Task: estimate the HSE06 result for O-site C in Si2ON2 (Cmc2_1).
Answer: (2+/+) level relative to the valence band maximum 0.49 eV, (2+/+) level's depth below the conduction band minimum 6.09 eV, (+/0) level relative to the valence band maximum 0.72 eV, (+/0) level's depth below the conduction band minimum 5.87 eV, (0/-) level relative to the valence band maximum 3.43 eV and (0/-) level's depth below the conduction band minimum 3.15 eV

Q: What does r2SCAN give for Pr(SO4)Cl (P2_1/c)?
A: The Fröhlich polaron constant α of conduction electrons is 5.24, the stabilisation energy of the electron polaron is 229 meV, the e⁻ polaron eff. mass is 6.5 m0, the dimensionless Fröhlich hole–phonon coupling constant is 7.12 and the average longitudinal optical (LO) phonon energy is 40 meV.

Q: What does r2SCAN give for K2AgPdF6 (Fm-3m)?
A: The unscreened free-carrier plasma energy ħω_p is 2.03 eV, the lowest plasmon energy is 1.33 eV, the width Δ(ħω) of the transparency band above the plasmon is 0.00 eV, the solar absorptance of an opaque sample is 71 %, the visible light transmittance of a 10 nm film is 63 % and the ⟨ε_2^inter⟩ (800–2500 nm) is 2.0.

Q: What does r2SCAN+U give for K2CeMnO4 (P2/m)?
A: The incompressibility is 84 GPa.

Task: estimate the r2SCAN+rVV10 with HSE06 band edges result for Fm-3m Ir(111) on F-43m CdS(111)A (remark: this method failed a lab check: a barrier's change between two metals on one substrate).
Answer: Schottky barrier height for electrons 1.10 eV and Schottky barrier height for holes 1.01 eV

Task: estimate the r2SCAN with HSE06 band edges result for Sc-site Ni in Y3ScO6 (Ia-3).
Answer: (-/2-) level relative to the valence band maximum 4.63 eV, (-/2-) level's depth below the conduction band minimum 0.74 eV, (2-/3-) level relative to the valence band maximum 5.12 eV and (2-/3-) level's depth below the conduction band minimum 0.25 eV

Task: estimate the r2SCAN+U result for CoCrZrO5 (Cc).
Answer: site magnetic moment (max.) 2.54 Bohr magnetons and magnetization 0.66 T

Q: What does r2SCAN give for La2Ag2O2TeS (P4mm)?
A: The ε_∞ is 6.87, the ε_ionic is 15.8, the real part of the refractive index is 2.62, the n_max − n_min is 0.077, the reflectance R (hν < E_g) is 0.200 and the electronic polarizability is 26.0 Å³ per formula unit.

Task: estimate the HSE06 with spin–orbit coupling result for electrons in the conduction band of SrHfV2O8 (C2/m).
Answer: Seebeck coefficient S at T = 300 K and doping concentration 1e+18 cm⁻³ -536 μV K⁻¹, Seebeck coefficient S at T = 300 K and doping concentration 1e+19 cm⁻³ -340 μV K⁻¹, Seebeck coefficient S at T = 300 K and doping concentration 1e+20 cm⁻³ -160 μV K⁻¹ and Seebeck coefficient S at T = 300 K and doping concentration 1e+21 cm⁻³ -36 μV K⁻¹

Q: What does r2SCAN with HSE06 band edges give for a Ga antisite on the vanadium site in GaVO4 (C2/m) (optimal growth conditions for forming the defect) (remark: further charges may be stable)?
A: The defect formation energy at mid-gap is 2.93 eV.

Task: estimate the r2SCAN with spin–orbit coupling result for ThAl4C4 (I4/m) (remark: The undoped crystal's own electrons and holes change the coefficient by 10 μV/K or more up to 10¹⁹ per cm³ at 300 K, up to 10²⁰ at 600 K and up to 10²⁰ at 900 K, and the second set's often at heavier doping and lower temperature too. Those values, of which some even have their sign reversed, hang on the gap, and on giving electrons and holes the same relaxation time. r2SCAN usually makes a gap too narrow. HSE06 gives these bands a gap of 0.35 eV).
Answer: conductivity-to-relaxation-time ratio (undoped, a direction, 300 K) 0.19 ×10¹⁸ per Ω m s, conductivity-to-relaxation-time ratio (undoped, a direction, 600 K) 1.9 ×10¹⁸ per Ω m s, conductivity-to-relaxation-time ratio (undoped, a direction, 900 K) 5.2 ×10¹⁸ per Ω m s, σ_c/τ (undoped, 300 K) 0.23 ×10¹⁸ per Ω m s, σ_c/τ (undoped, 600 K) 2.5 ×10¹⁸ per Ω m s and σ_c/τ (undoped, 900 K) 7.4 ×10¹⁸ per Ω m s

Task: estimate the r2SCAN+rVV10 result for non-crystalline Al-B-O (cation ratio Al:B = 75:25) (remark: a learned potential made the glass).
Answer: mass per unit volume 2.859 g/cm³, elastic modulus 128.121 GPa, mean cation coordination number 4.171, bond length (mean) 1.728 Å and formation energy -3.033 eV/atom

Task: estimate the r2SCAN result for Ni2PdSb (Pmmn).
Answer: formation energy from the elements -0.2 eV/atom

Q: What does r2SCAN+U give for SrFeCr2O8 (C2/m)?
A: The electron effective mass m* is 4.10 m0.

Task: estimate the Boltzmann equation in the hybrid HSE06 result for CaBeF4 (I4_1/a) (temperature: 300).
Answer: directionally averaged HSE06 κ_L at 300 K 4.1 W/(m·K), lattice thermal conductivity along the least conductive direction at 300 K (BTE, HSE06) 3.00 W/(m·K), anisotropy factor κ_lat(max)/κ_lat(min) at T = 300 K from the BTE with the HSE06 hybrid functional 1.57, HSE06-BTE average phonon linewidth normalized by frequency at 300 K 2.31 % and relative weight of the Wigner coherence term in κ_lat at 300 K (BTE with the HSE06 hybrid functional) 10.77 %

Q: What does evGW0@r2SCAN give for CaY2SnO6 (R3) ((10-10) in-plane biaxial strain of +4.5%, no out-of-plane cell relaxation)?
A: The computed E_gap is 5.2 eV.

Q: What does r2SCAN+rVV10 shifted to the HSE06 gap give for NOBr (P2_1/c)?
A: The b-axis refractive index at 589 nm is 2.57, the refractive index at 56° from [001] at a wavelength of 589 nm is 3.17 and the real part of the refractive index at 589 nm with the electric field 33° off the a axis is 3.33.

Task: estimate the r2SCAN result for AgAu6Sn (P-6m2).
Answer: reflectance at a wavelength of 450 nm 57 %, reflectance at a wavelength of 550 nm 74 %, reflectance at a wavelength of 633 nm 77 % and reflectance at a wavelength of 650 nm 77 %

Task: estimate the r2SCAN result for Li5TaO5 (C2/m) (300 K).
Answer: phonon thermal conductivity in the a direction inside one 100 nm grain 2.6 W/(m·K), single-grain lattice thermal conductivity κ_l (b axis, 100 nm grain) 6.1 W/(m·K) and lattice contribution to the thermal conductivity along c within one grain of size 100 nm 2.9 W/(m·K)

Q: What does r2SCAN give for the T′-phase Nd2CuO4 (103) surface (a half-occupied layer of O termination above O and Nd)?
A: The surface energy is 1.0 J m⁻².

Task: estimate the r2SCAN+rVV10 result for K3Ba2PaS6 (C2/m).
Answer: m_e* at 3° from a 38 m0 and m_e*[010] 42 m0

Task: estimate the r2SCAN+rVV10 result for Cr2GeTe3 (P2_1/m) (remark: the magnetic order is undecided).
Answer: site magnetic moment (max.) 3.50 Bohr magnetons, magnetization 0.50 T, modulus of the electron spin polarization P(E_F) 83 % and energy advantage of parallel spin alignment over the best alternative arrangement 0.0 meV per magnetic atom

Task: estimate the r2SCAN result for Zr6O (P-31m).
Answer: phonon energy at 50% accumulation of the 77 K electrical resistivity 14 meV

Task: estimate the HSE03 result for Li2HfP2 (P-3m1).
Answer: lowest ω_opt(Γ) (< 0 if imaginary) 149.4 cm^-1